At the r²SCAN+rVV10 level, CuTaS3 (Pnma) shows a unit cell volume of 405.4 Å³ and a number of atoms in the cell of 20.

At the DFT (r2SCAN) level, Mg3CdZn4Se8 (P3m1) shows a unit cell volume of 396.4 Å³ and a number of formula units Z of 1.

According to r²SCAN+rVV10, Cs$_2$ZnGeTe$_4$ (I$\bar{4}$2m) has a unit cell volume of 581.9 Å³ and a number of formula units Z of 2.

At the Stillinger-Weber (force field) level, Cd$_2$HgZn$_3$S$_6$ (P3m1) shows a unit cell volume (12 atoms) of 266.4 Å³.

At the rVV10+U level, BaSrZrTiO$_6$ (Pmmm) shows a unit cell volume of 138.2 Å³ and a number of atoms in the cell of 10.

According to vdW-DF2, SrHgO$_2$ (P6$_3$/mmc) has a unit cell volume of 174.7 Å³ and a number of atoms in the cell of 8.

According to PET-OMat-S (machine-learned potential), Zr4NbGa3 (I4/mmm) has a unit cell volume (Z = 2) of 309.7 Å³ and a volume per atom of 19.35 Å³.

According to PET-OMat-S (machine-learned potential), BeCdSe$_2$ (Pmn2$_1$) has a unit cell volume of 182.4 Å³ and a number of atoms in the cell of 8.

According to hybrid DFT (HSE06), Sn$_2$GeO$_4$ (P2$_1$/c) has a unit cell volume of 212.7 Å³ and a number of atoms in the cell of 14.

According to DFT-PBE, SnGe9 (Imm2) has a unit cell volume of 501.8 Å³ and a number of formula units Z of 2.

According to DFT (r2SCAN), In$_2$Si$_4$O$_9$ (P6$_3$/m) has a unit cell volume (Z = 2) of 372.0 Å³.

At the DFT (r2SCAN) level, AgInTeSe (I2$_1$2$_1$2$_1$) shows a unit cell volume (Z = 4) of 495.8 Å³.

At the PET-OMAD-S (machine-learned potential) level, TiNH (F$\bar{4}$3m) shows a unit cell volume (12 atoms) of 98.33 Å³.

According to PET-OMat-S (machine-learned potential), Ba$_2$Zn$_2$Al (C2/m) has a unit cell volume of 307.7 Å³ and a number of atoms in the cell of 10.

According to vdW-DF3-opt1, Pb$_3$CdSn$_2$Se$_6$ (Amm2) has a unit cell volume of 646.7 Å³ and a number of formula units Z of 2.

According to PET-OMat-S (machine-learned potential), Nb$_2$WRuC$_4$ (P3m1) has a unit cell volume of 87.41 Å³ and a number of formula units Z of 1.

At the DFT-PBE level, Lu$_3$Cr$_2$Ge$_3$ (Cmcm) shows a unit cell volume (Z = 4) of 625.6 Å³.

At the DFT-PBEsol level, In$_2$Ga$_3$P$_5$ (R3m) shows a unit cell volume (hexagonal axes, 30 atoms) of 665.4 Å³.

According to DFT (r2SCAN), LaCuAu$_2$ (Cmcm) has a unit cell volume of 345.2 Å³ and a number of formula units Z of 4.

At the mBEEF level, InGa3As4 (Amm2) shows a unit cell volume (16 atoms) of 387.6 Å³ and a volume per atom of 24.23 Å³.

At the DFT-PBEsol level, Ta$_3$ZrVN$_5$ (P3m1) shows a unit cell volume of 104.6 Å³ and a number of formula units Z of 1.

At the DFT-PBEsol level, Ti3HgC (Pm-3m) shows a unit cell volume (Z = 1) of 73.00 Å³ and a volume per atom of 14.60 Å³.

According to rev-vdW-DF2, Ge$_2$Se$_3$ (P$\bar{3}$m1) has a unit cell volume of 111.4 Å³, a number of atoms in the cell of 5 and a volume per atom of 22.28 Å³.

At the DFT (r2SCAN) level, Au3InSb2 (I4/mmm) shows a unit cell volume of 278.5 Å³, a number of formula units Z of 2 and a volume per atom of 23.21 Å³.